| Compound | Space group | Theory | Result | experimental value |
|---|---|---|---|---|
| La2CuO4 | Cmce | r2SCAN | energy above the convex hull 25 meV per atom; cohesive energy 6.15 eV atom⁻¹; mass density 7.05 g/cm^3 | density = 7.03 g/cm³ (single crystal, annealed in N2) |
| Tl2SeO4 | P212121 | r2SCAN | energy above the convex hull 0.0 meV per atom; cohesive energy 3.49 eV atom⁻¹; mass density 6.90 g/cm^3; formation energy with SOC -0.855 eV atom⁻¹ | Tl2SeO4 (Pnma): formation enthalpy = -151 kcal/mol (298 K); Tl2SeO4 (orthorhombic, Pnma): density = 6.88 g/cm³ |
| C6H8CdN6O6 | P21/c, No. 14 | r2SCAN+rVV10 | energy above the convex hull 141 meV per atom; cohesive energy 4.73 eV atom⁻¹; mass density 2.31 g/cm^3 | - |
| Cu1 Rh1 Se4 Sn1 | Imma, No. 74 | r2SCAN | energy above the convex hull 0.0 meV per atom; cohesive energy 3.72 eV atom⁻¹; mass density 6.56 g/cm^3; formation energy with SOC -0.474 eV atom⁻¹ | - |
| C12H16N6Zn | Fddd, No. 70 | r2SCAN+rVV10 | energy above the convex hull 150 meV per atom; cohesive energy 4.67 eV atom⁻¹; mass density 1.61 g/cm^3 | - |
| K1 O24 P7 V4 | P-1, No. 2 | r2SCAN+U | energy above the convex hull 0.0 meV per atom; mass density 3.17 g/cm^3 | - |
| C38H32O4Si4 | P-1, No. 2 | r2SCAN+rVV10 | energy above the convex hull 150 meV per atom; cohesive energy 5.34 eV atom⁻¹; mass density 1.44 g/cm^3 | - |
| pyrochlore-type Pd2In2O7 | - | r2SCAN | energy above the convex hull 0.0 meV per atom; cohesive energy 4.17 eV atom⁻¹; mass density 7.49 g/cm^3 | - |
| At1 Br4 Na5 | C2/m, No. 12 | r2SCAN+rVV10 | energy above the convex hull 17 meV per atom; mass density 3.86 g/cm^3; formation energy with SOC -1.648 eV atom⁻¹ | - |
| C18H20Cl6N2O2Pt | P-1 | r2SCAN+rVV10 | energy above the convex hull 150 meV per atom; cohesive energy 4.69 eV atom⁻¹; mass density 2.15 g/cm^3; formation energy with SOC -0.306 eV atom⁻¹ | - |
| C6ON4 | P21/c | r2SCAN+rVV10 | energy above the convex hull 761 meV per atom; cohesive energy 5.65 eV atom⁻¹; mass density 1.56 g/cm^3 | - |
| Cd3 Hg1 S4 | Pmn21, No. 31 | r2SCAN+rVV10 | energy above the convex hull 13 meV per atom; cohesive energy 2.77 eV atom⁻¹; mass density 5.49 g/cm^3; formation energy with SOC -0.638 eV atom⁻¹ | - |